Formula & Method & Remark & Result \\
\hline
KNbO3/Ba0.5Ca0.5ZrO3 on Ba0.5Ca0.5ZrO3(001) & a dielectric-dependent hybrid + SOC & - & hole barrier from the first layer into the second 0.741 eV; calculated first layer's gap 2.675 eV; calculated second layer's gap 5.555 eV \\
β-Al$_{0.5}$In$_{0.25}$Ga$_{1.25}$O$_{3}$/β-Al$_{x}$In$_{1-x}$GaO$_{3}$ (x = 0.5) on β-In$_{0.25}$Ga$_{1.75}$O$_{3}$(010) & a dielectric-dependent hybrid + SOC & this method failed a lab check: barrier for holes & hole barrier from the first layer into the second -0.105 eV \\
LaGaO3/SrHf0.25Ge0.75O3 on SrHf0.25Ge0.75O3(001) & a dielectric-dependent hybrid + SOC & - & hole barrier from the first layer into the second -0.003 eV; calculated first layer's gap 5.922 eV; calculated second layer's gap 4.681 eV \\
β-Al0.5In0.25Ga1.25O3/β-AlIn0.25Ga0.75O3 on β-Al0.5In0.25Ga1.25O3(001) & a dielectric-dependent hybrid + SOC & this method failed a lab check: barrier for holes & hole barrier from the first layer into the second 0.205 eV \\